Calculated properties

Compound, Symmetry, Theory, Result
Y4AgAl12, "Im-3m, #229", r²SCAN, unit cell volume (34 atoms) 653.1 Å³
γ-titanium aluminide, "P4/mmm, #123", r²SCAN, cell volume V (2 atoms) 32.11 Å³